Calculated properties

- Bi2NiMnO6 in C2/c, monoclinic: DFT-HSE06 magnitude of the largest Mn magnetic moment within atomic spheres 2.72 Bohr magnetons, magnitude of the largest Ni magnetic moment within atomic spheres 1.69 Bohr magnetons
- Tl2CuUBr8 in P2/m, monoclinic: DFT-HSE06 magnitude of the largest U magnetic moment within atomic spheres 1.22 Bohr magnetons
- Ce4B2N5 in C2/m, monoclinic: DFT-HSE06 magnitude of the largest Ce magnetic moment within atomic spheres 0.90 Bohr magnetons
- Ce4CuOS6 in P6_3mc, hexagonal: DFT-HSE06 magnitude of the largest Ce magnetic moment within atomic spheres 0.92 Bohr magnetons, magnitude of the largest Cu magnetic moment within atomic spheres 0.16 Bohr magnetons
- CeTaV2O6 in R3, rhombohedral: DFT-HSE06 magnitude of the largest V magnetic moment within atomic spheres 2.16 Bohr magnetons, magnitude of the largest Ce magnetic moment within atomic spheres 0.93 Bohr magnetons
- Rb6GeF12 in R-3, rhombohedral: DFT-HSE06 magnitude of the largest F magnetic moment within atomic spheres 0.34 Bohr magnetons
- PuTiCl6 in C2/m: DFT-HSE06 magnitude of the largest Pu magnetic moment within atomic spheres 4.73 Bohr magnetons, magnitude of the largest Ti magnetic moment within atomic spheres 0.82 Bohr magnetons
- Ag3TiBr2F6 in C2/m, monoclinic: DFT-HSE06 magnitude of the largest Ag magnetic moment within atomic spheres 0.38 Bohr magnetons, magnitude of the largest Br magnetic moment within atomic spheres 0.15 Bohr magnetons
- Rb3VCl7 in P4/mbm, tetragonal: DFT-HSE06 magnitude of the largest V magnetic moment within atomic spheres 0.94 Bohr magnetons